DFT results

MoTaN2 (P63/mmc) was studied in DFT (PBEsol), where its unit cell volume (Z = 2) equals 81.54 Å³ and its volume per atom equals 10.19 Å³. Co8Mn (I4/mmm) was studied in PET-OMat-S (machine-learned potential), where its volume of the conventional unit cell (Z = 2) equals 200.6 Å³. PtCu3Al4 (Im-3m) was studied in EAM (force field), where its cell volume V equals 217.5 Å³ and its number of formula units Z equals 2. CeH4Pu (P4/mmm) was studied in r2SCAN meta-GGA, where its cell volume (Z = 1) equals 80.34 Å³ and its volume per atom equals 13.39 Å³. Within optB88-vdW, CaO3Tl (Pm-3m) is found to have a cell volume V (Z = 1) of 77.57 Å³. Co3I14Li6 (P2/m) was studied in r²SCAN+rVV10, where its unit cell volume equals 783.6 Å³ and its number of atoms in the cell equals 23. Within DFT-LDA, GeN4Si2 (I-42d) is found to have a conventional cell volume of 282.1 Å³ and a number of atoms in the cell of 28. CdO3Si (C2/c) was studied in r2SCAN meta-GGA, where its unit-cell volume equals 487.6 Å³, its number of formula units Z equals 8 and its volume per atom equals 12.19 Å³. ordered Cs0.5K0.5HI2 (I422) was studied in HSE06 hybrid DFT, where its unit cell volume equals 649.6 Å³, its number of atoms in the cell equals 16 and its volume per atom equals 40.60 Å³. Within r2SCAN meta-GGA, CuFe8Ni3 (P-3m1) is found to have a volume of the unit cell (12 atoms) of 140.8 Å³. Within DFT (PBEsol), MoO3 (P4/nmm) is found to have a volume of the unit cell (Z = 2) of 112.4 Å³. Within SevenNet-l3i5 (machine-learned potential), CrB-type GeY (Cmcm) is found to have a unit cell volume of 183.9 Å³, a number of formula units Z of 4 and a volume per atom of 22.99 Å³. O4SiTi (I4_1md) was studied in r2SCAN meta-GGA, where its unit cell volume equals 219.6 Å³ and its number of atoms in the cell equals 24. Within PET-OMat-S (machine-learned potential), AgCuO4V2 (P-6m2) (remark: doubtful: it relaxed to a cell whose proportions differ from the given one's by over 8%) is found to have a cell volume (8 atoms) of 99.30 Å³. Within r2SCAN meta-GGA, AlN (R3m) is found to have a unit-cell volume (hexagonal axes, 30 atoms) of 312.1 Å³. Within DFT-LDA, AlBGa2P4 (P3m1) is found to have a cell volume V of 141.2 Å³, a number of formula units Z of 1 and a volume per atom of 17.65 Å³. face-centered cubic Ag was studied in DFT (PBEsol), where its unit cell volume (4 atoms) equals 66.48 Å³ and its volume per atom equals 16.62 Å³. Al2Si (P-3m1) was studied in SCAN, where its unit cell volume (3 atoms) equals 45.83 Å³ and its volume per atom equals 15.28 Å³. cuprite (Cu2O) was studied in DFT (PBEsol), where its unit cell volume equals 75.79 Å³, its number of atoms in the cell equals 6 and its volume per atom equals 12.63 Å³. Within DFT (PBEsol), CoIrSc6 (I4/mmm) is found to have a unit cell volume (Z = 2) of 319.6 Å³ and a volume per atom of 19.97 Å³. Within MACE-MPA-0 (machine-learned potential), TiRu3C (Pm-3m) is found to have a cell volume V (5 atoms) of 65.13 Å³ and a volume per atom of 13.03 Å³. Within r2SCAN meta-GGA, Hf2Mo2N (P4/mmm) is found to have a unit cell volume of 226.3 Å³ and a number of formula units Z of 3. InSe (Pnnm) was studied in PET-OMat-S (machine-learned potential) (remark: doubtful: it relaxed to a cell whose proportions differ from the given one's by over 8%), where its unit cell volume (8 atoms) equals 232.0 Å³. Ge2Os2Th (I4/mmm) was studied in r2SCAN meta-GGA, where its conventional cell volume (Z = 2) equals 183.9 Å³.